DFT results

* film of P2₁3 RhSi (110) on Pnma SrSnO₃ (001): r²SCAN+rVV10 with HSE06 band edges (remark: this method failed a lab check: a barrier's change between two metals on one substrate) Schottky barrier Φn 0.135 eV, Schottky barrier Φp 3.44 eV
* film of Pm3̄m YAg (110) on Pbcn MgTe₂O₅ (001): r²SCAN+rVV10 with HSE06 band edges (remark: this method failed a lab check: a barrier's change between two metals on one substrate) Schottky barrier Φn 1.43 eV, Schottky barrier Φp 1.84 eV